Formula, Symmetry, System, Method, Result
Na4CrO2F3, "P21/m, monoclinic", -, r2SCAN+rVV10, formation energy -2.65 eV/atom
AuInSe2, "Pccm, orthorhombic", -, r2SCAN+rVV10, exfoliation energy 19.1 meV/Å²
Y2C, "R-3m, rhombohedral", +1.5% uniaxial strain along [0001], DFT-LDA, density of states within about 0.2 eV of the Fermi level 0.932 states/eV per atom; mean Fermi velocity 2.378 10⁵ m/s
chalcopyrite CuBSe2, I-42d, -, HSE06 hybrid DFT, calculated least direct gap 2.39 eV